First-principles data

BaAu2SiTe4 (I222) was studied in r2SCAN+rVV10, where its C_V,m at 50 K equals 112.0 J/(mol K), its C_V,m at 100 K equals 155.2 J/(mol K), its C_V,m at 200 K equals 183.2 J/(mol K), its C_V,m at 298 K equals 191.2 J/(mol K), its C_V,m at 600 K equals 197.6 J/(mol K) and its C_V,m at 1000 K equals 198.4 J/(mol K). Mg30MnFeO32 (Pmmm) was studied in r2SCAN+U, where its C_V,m at 50 K equals 32 J/(mol K), its C_V,m at 100 K equals 275 J/(mol K), its C_V,m at 200 K equals 870 J/(mol K), its C_V,m at 298 K equals 1184 J/(mol K), its C_V,m at 600 K equals 1478 J/(mol K) and its C_V,m at 1000 K equals 1549 J/(mol K). Within r2SCAN+U, rhombohedral MnSnO3 (R3c, no. 161) is found to have a C_V,m at 50 K of 12.5 J/(mol K), a C_V,m at 100 K of 40.0 J/(mol K), a C_V,m at 200 K of 78.5 J/(mol K), a C_V,m at 298 K of 98.0 J/(mol K), a C_V,m at 600 K of 116.5 J/(mol K) and a C_V,m at 1000 K of 121.5 J/(mol K). Within r2SCAN+rVV10, orthorhombic C8H8Cl2N4Zn (Ccce, no. 68) is found to have a C_V,m at 50 K of 60 J/(mol K), a C_V,m at 100 K of 124 J/(mol K), a C_V,m at 200 K of 186 J/(mol K), a C_V,m at 298 K of 242 J/(mol K), a C_V,m at 600 K of 375 J/(mol K) and a C_V,m at 1000 K of 460 J/(mol K). tetragonal CdIn2GeN4 (I-42m, no. 121) was studied in r2SCAN, where its C_V,m at 50 K equals 33.6 J/(mol K), its C_V,m at 100 K equals 71.2 J/(mol K), its C_V,m at 200 K equals 120.8 J/(mol K), its C_V,m at 298 K equals 151.2 J/(mol K), its C_V,m at 600 K equals 184.0 J/(mol K) and its C_V,m at 1000 K equals 193.6 J/(mol K). Within r2SCAN, L10 TiGa (P4/mmm) is found to have a C_V,m at 50 K of 9.2 J/(mol K), a C_V,m at 100 K of 27.4 J/(mol K), a C_V,m at 200 K of 42.0 J/(mol K), a C_V,m at 298 K of 46.0 J/(mol K), a C_V,m at 600 K of 48.8 J/(mol K) and a C_V,m at 1000 K of 49.6 J/(mol K). Within r2SCAN+U, tetragonal FeVAsO6 (P4_2nm, no. 102) is found to have a C_V,m at 50 K of 10.8 J/(mol K), a C_V,m at 100 K of 46.8 J/(mol K), a C_V,m at 200 K of 117.9 J/(mol K), a C_V,m at 298 K of 159.3 J/(mol K), a C_V,m at 600 K of 204.3 J/(mol K) and a C_V,m at 1000 K of 216.9 J/(mol K). Within r2SCAN, monoclinic Lu3BiO3 (C2/m, no. 12) is found to have a C_V,m at 50 K of 53.9 J/(mol K), a C_V,m at 100 K of 93.8 J/(mol K), a C_V,m at 200 K of 134.4 J/(mol K), a C_V,m at 298 K of 152.6 J/(mol K), a C_V,m at 600 K of 168.0 J/(mol K) and a C_V,m at 1000 K of 172.2 J/(mol K). triclinic ReTe2Cl12 (P-1, no. 2) was studied in r2SCAN+rVV10, where its C_V,m at 50 K equals 136 J/(mol K), its C_V,m at 100 K equals 240 J/(mol K), its C_V,m at 200 K equals 322 J/(mol K), its C_V,m at 298 K equals 348 J/(mol K), its C_V,m at 600 K equals 368 J/(mol K) and its C_V,m at 1000 K equals 372 J/(mol K). Bi2O2S (Pnnm) was studied in r2SCAN, where its C_V,m at 50 K equals 40.5 J/(mol K), its C_V,m at 100 K equals 69.0 J/(mol K), its C_V,m at 200 K equals 98.5 J/(mol K), its C_V,m at 298 K equals 111.0 J/(mol K), its C_V,m at 600 K equals 121.0 J/(mol K) and its C_V,m at 1000 K equals 123.5 J/(mol K). Within r2SCAN+rVV10, orthorhombic Sr2MgAs2 (Cmc2_1, no. 36) is found to have a C_V,m at 50 K of 44.0 J/(mol K), a C_V,m at 100 K of 86.5 J/(mol K), a C_V,m at 200 K of 112.5 J/(mol K), a C_V,m at 298 K of 119.0 J/(mol K), a C_V,m at 600 K of 123.0 J/(mol K) and a C_V,m at 1000 K of 124.0 J/(mol K). Within r2SCAN, trigonal YCuSeS (P3m1, no. 156) is found to have a C_V,m at 50 K of 31.6 J/(mol K), a C_V,m at 100 K of 64.8 J/(mol K), a C_V,m at 200 K of 87.6 J/(mol K), a C_V,m at 298 K of 94.0 J/(mol K), a C_V,m at 600 K of 98.4 J/(mol K) and a C_V,m at 1000 K of 99.2 J/(mol K). rhombohedral K2Ti(IO3)6 (R-3, no. 148) was studied in r2SCAN, where its C_V,m at 50 K equals 135 J/(mol K), its C_V,m at 100 K equals 275 J/(mol K), its C_V,m at 200 K equals 440 J/(mol K), its C_V,m at 298 K equals 526 J/(mol K), its C_V,m at 600 K equals 624 J/(mol K) and its C_V,m at 1000 K equals 653 J/(mol K). Within r2SCAN+rVV10, tetradymite-type Sb2Te2Se is found to have a C_V,m at 50 K of 70.0 J/(mol K), a C_V,m at 100 K of 105.5 J/(mol K), a C_V,m at 200 K of 119.5 J/(mol K), a C_V,m at 298 K of 122.0 J/(mol K), a C_V,m at 600 K of 124.0 J/(mol K) and a C_V,m at 1000 K of 124.5 J/(mol K). Within r2SCAN+U, FeIn2O4 (I41/amd) is found to have a C_V,m at 50 K of 23.8 J/(mol K), a C_V,m at 100 K of 59.5 J/(mol K), a C_V,m at 200 K of 114.8 J/(mol K), a C_V,m at 298 K of 140.7 J/(mol K), a C_V,m at 600 K of 165.2 J/(mol K) and a C_V,m at 1000 K of 170.8 J/(mol K). CaVF4 (I41md) was studied in r2SCAN+U, where its C_V,m at 50 K equals 23.4 J/(mol K), its C_V,m at 100 K equals 61.8 J/(mol K), its C_V,m at 200 K equals 109.2 J/(mol K), its C_V,m at 298 K equals 128.4 J/(mol K), its C_V,m at 600 K equals 144.0 J/(mol K) and its C_V,m at 1000 K equals 147.6 J/(mol K).